compound & symmetry & theory & result \\
\hline
hexagonal Ba$_3$PoS$_2$ & P6$_3$/mmc & r2SCAN+rVV10 & unit-cell volume 440.4 Å³; number of formula units Z 2; volume per atom 36.70 Å³ \\
monoclinic BaC$_2$ (barium carbide) & C2/c & GGA-PBEsol & cell volume (12 atoms) 272.1 Å³ \\
hexagonal Al$_2$AuAgO$_4$ & P-6m2 & r²SCAN & volume of the unit cell (8 atoms) 88.52 Å³ \\
triclinic Ni$_3$TeO$_6$ (nickel orthotellurate) & P1 & r2SCAN+U & cell volume V 212.4 Å³; number of formula units Z 2; volume per atom 10.62 Å³ \\
Cu2ZrP2 & P-3m1 & r²SCAN & volume of the unit cell (5 atoms) 77.02 Å³ \\
rhombohedral ZrIn$_2$N$_2$ & R-3m & r2SCAN+D3(BJ) & unit cell volume (hexagonal axes) 261.7 Å³; number of formula units Z 3; volume per atom 17.44 Å³ \\
Zn2Pt2SnO8 & Cmc21 & r²SCAN & cell volume V (52 atoms) 601.6 Å³ \\
orthorhombic GaInTe$_2$ & I222 & GGA-PBE & conventional cell volume (16 atoms) 500.0 Å³ \\
CV2 & P-3m1 & r²SCAN & volume of the conventional unit cell 32.27 Å³; number of atoms in the cell 3 \\
La2PdIrO6 & Pbca & r²SCAN & volume of the unit cell 561.6 Å³; number of atoms in the cell 40 \\
cubic Cu (copper) & Fm-3m & r²SCAN & unit cell volume (4 atoms) 45.76 Å³; volume per atom 11.44 Å³ \\
tetragonal HfSiO$_4$ (hafnium silicate) & I4$_1$/amd & r2SCAN+rVV10 & unit cell volume (Z = 4) 257.1 Å³; volume per atom 10.71 Å³ \\
Na3Si17 & Fd-3m & OFR2 & cell volume V 3165 Å³; number of formula units Z 8 \\
tetragonal Al$_4$BaSi$_3$ & P4/mmm & PET-MAD-S 1.6 (machine-learned potential) & unit cell volume (8 atoms) 171.2 Å³; volume per atom 21.40 Å³ \\
hexagonal LaPbNaCl$_6$ & P-6 & r2SCAN+rVV10 & unit cell volume 218.7 Å³; number of formula units Z 1 \\
MnZr3N5 & P21/c & r²SCAN & conventional cell volume (Z = 4) 465.8 Å³ \\
monoclinic Sc$_5$O$_7$ & C2/m & r²SCAN & conventional cell volume (24 atoms) 262.3 Å³ \\
rhombohedral CeBa$_2$As$_2$H$_2$ & R-3m & r2SCAN+rVV10 & unit-cell volume (hexagonal axes, Z = 3) 552.5 Å³ \\
tetragonal SnGa$_2$MgN$_4$ & I-42m & r²SCAN & unit cell volume (16 atoms) 201.1 Å³; volume per atom 12.57 Å³ \\
SrCaSi4 & I-4m2 & SOGGA & cell volume V 248.9 Å³; number of formula units Z 2; volume per atom 20.74 Å³ \\
orthorhombic Co$_2$WTa$_3$ & Fmm2 & DFT-LDA & cell volume V (24 atoms) 346.1 Å³ \\
tetragonal BaF$_6$ & I4$_1$/amd & r2SCAN+rVV10 & unit-cell volume 471.2 Å³; number of formula units Z 4 \\
Ag2Au3Zn8 & C2/m & r²SCAN & unit cell volume (Z = 2) 416.5 Å³ \\
trigonal In$_2$Zn$_2$CaSr & P-3m1 & r²SCAN & unit cell volume 153.2 Å³; number of formula units Z 1 \\